DFT results

* Ba1 Cs1 O4 Pa1 [I4mm]: r²SCAN magnitude of e²qQ/h at the Ba site 42.2 MHz, highest NQR transition frequency for Ba 21.1 MHz, V_zz at the Pa nucleus -10.9 ×10²¹ V/m², asymmetry parameter of the electric field gradient at Pa 0.00
* ordered KBr₀.₅Cl₀.₅ [R3̄m]: r²SCAN+rVV10 magnitude of e²qQ/h at the Br site 9.69 MHz, highest NQR transition frequency for Br 4.84 MHz, V_zz at the Cl nucleus -0.51 ×10²¹ V/m², asymmetry parameter of the electric field gradient at Cl 0.00, magnitude of e²qQ/h at the Cl site 1.02 MHz, highest NQR transition frequency for Cl 0.509 MHz
* Al1 Co3 Sc2 [P6₃/mmc]: r²SCAN magnitude of e²qQ/h at the Co site 9.34 MHz, highest NQR transition frequency for Co 2.00 MHz, V_zz at the Al nucleus -1.13 ×10²¹ V/m², asymmetry parameter of the electric field gradient at Al 0.00, magnitude of e²qQ/h at the Al site 3.99 MHz, highest NQR transition frequency for Al 1.20 MHz
* Bi2 Co1 O6 Sn1 [P2₁/c]: r²SCAN+U magnitude of e²qQ/h at the Co site 101 MHz, highest NQR transition frequency for Co 21.3 MHz, V_zz at the Sn nucleus 2.01 ×10²¹ V/m², asymmetry parameter of the electric field gradient at Sn 0.61
* Ba1 Bi2 La1 Se6 [P2₁/c]: r²SCAN+rVV10 magnitude of e²qQ/h at the La site 21.9 MHz, highest NQR transition frequency for La 4.23 MHz
* CrTaSe5 [P21/m]: r²SCAN+rVV10 magnitude of e²qQ/h at the Ta site 373 MHz, highest NQR transition frequency for Ta 79.6 MHz
* Ga3 Ru1 Sr1 [C2/m]: r²SCAN magnitude of e²qQ/h at the Ru site 17.3 MHz, highest NQR transition frequency for Ru 5.13 MHz
* In1 Li1 S1 Te1 [Cc]: r²SCAN+rVV10 magnitude of e²qQ/h at the S site 16.2 MHz, highest NQR transition frequency for S 9.07 MHz